DFT results

At the r²SCAN level, Ti₅Mo in Cmmm shows a wavenumber of the lowest-lying optical phonon at the Brillouin zone centre (negative if imaginary) of 96.55 cm-1. At the r²SCAN level, Cu₂ZrTeSeS in C2/m shows an electron effective mass m* of 0.60 mₑ.